{"formula": "Ba3ZrO5", "sg": "Cm", "xc": "HSE06", "net moment [μB per formula unit]": 0.00}
{"formula": "LiTl2Er2W4O16", "sg": "P1", "xc": "r2SCAN+U", "remark": "4f moments left out; the magnetic order is undecided", "total magnetic moment [μB/formula unit]": 1.0}
{"formula": "CuMg30BSe32", "sg": "P-43m", "xc": "HSEsol", "magnetic moment [μB/formula unit]": 0.00}
{"formula": "GdY3S6", "sg": "R3", "xc": "PBE", "total magnetic moment [μB/formula unit]": 7.0}
{"formula": "Fe11B3", "sg": "Fm-3m", "xc": "r²SCAN", "total spin moment [μB/formula unit]": 27.13}
{"formula": "MnNiF6", "sg": "R-3", "xc": "BLYP", "total spin moment per formula unit [μB]": 4.99}
{"formula": "NiPtO4", "sg": "Cmmm", "xc": "r2SCAN+U", "remark": "the magnetic order is undecided", "net magnetic moment [μB/formula unit]": 0.00}
{"formula": "V2ClI5", "sg": "Amm2", "xc": "LDA", "remark": "another spin order may be lower", "total magnetic moment [μB per formula unit]": 3.91}
{"formula": "Fe2SnSi", "sg": "P-6m2", "xc": "PBE", "remark": "another spin order may be lower", "total magnetic moment per formula unit [μB]": 2.42}
{"formula": "Bi6UO12", "sg": "R-3", "xc": "r²SCAN", "total spin moment [μB per formula unit]": 0.00}
{"formula": "CuGa5Te8", "sg": "P-42m", "xc": "r2SCAN+rVV10", "magnetic moment [μB per formula unit]": 0.00}
{"formula": "Na4CuNiS4", "sg": "I222", "xc": "r²SCAN", "total magnetic moment per formula unit [μB]": 0.00}
{"formula": "Ag6MnF12", "sg": "R-3", "xc": "r²SCAN", "magnetic moment [μB/formula unit]": 1.00}
{"formula": "Sr3TeS2", "sg": "P-3m1", "xc": "r2SCAN+rVV10", "total magnetic moment [μB/formula unit]": 0.00}
{"formula": "Mn3FeB3C", "sg": "Pm", "xc": "TASK", "remark": "another spin order may be lower", "magnetic moment per formula unit [μB]": 9.58}
{"formula": "FeVSe2", "sg": "P2_1/c", "xc": "r2SCAN+rVV10", "total spin moment [μB per formula unit]": 0.00}
{"formula": "YMn4Ni3O12", "sg": "Im-3", "xc": "PBE+U", "magnetic moment per formula unit [μB]": 7.0}
{"formula": "TiTa2CN2", "sg": "P3m1", "xc": "LAK", "remark": "another spin order may be lower", "magnetic moment [μB/formula unit]": 0.72}
{"formula": "NbMn4P5", "sg": "P-6m2", "xc": "r²SCAN", "net moment per formula unit [μB]": 0.00}
{"formula": "Fe2Pt3Co", "sg": "C2/m", "xc": "r2SCAN+rVV10", "remark": "another spin order may be lower", "net magnetic moment per formula unit [μB]": 9.88}
{"formula": "Ta3O", "sg": "R-3c", "xc": "r²SCAN", "net magnetic moment [μB per formula unit]": 0.00}
{"formula": "ZrMn3B2", "sg": "P6/mmm", "xc": "r²SCAN", "total magnetic moment per formula unit [μB]": 5.74}
{"formula": "MnFeSi5", "sg": "Pm", "xc": "r²SCAN", "total spin moment per formula unit [μB]": 0.00}
{"formula": "CrMn2Pt", "sg": "Fm-3m", "xc": "r²SCAN", "remark": "doubtful; another spin order may be lower", "total spin moment [μB per formula unit]": 12.19}
{"formula": "LiAl3P2S2", "sg": "P-4m2", "xc": "r²SCAN", "total magnetic moment [μB/formula unit]": 0.00}
{"formula": "PbCr2I6", "sg": "C2/m", "xc": "rVV10", "remark": "another spin order may be lower", "net moment [μB/formula unit]": 8.00}
{"formula": "MgScAlTiO6", "sg": "R3", "xc": "r²SCAN", "total magnetic moment per formula unit [μB]": 0.00}
{"formula": "MoBeSi", "sg": "P4/nmm", "xc": "r²SCAN", "magnetic moment [μB/formula unit]": 0.00}
{"formula": "kotulskite (PdTe)", "xc": "LDA", "magnetic moment [μB/formula unit]": 0.00}
{"formula": "AlTiSe3", "sg": "P6_3/mmc", "xc": "r2SCAN+rVV10", "remark": "the magnetic order is undecided", "net moment [μB per formula unit]": 0.99}
{"formula": "WAlSi", "sg": "P3_212", "xc": "r²SCAN", "net magnetic moment [μB per formula unit]": 0.00}
{"formula": "Tl2AcMnO6", "sg": "P1", "xc": "r²SCAN", "net magnetic moment [μB per formula unit]": 0.00}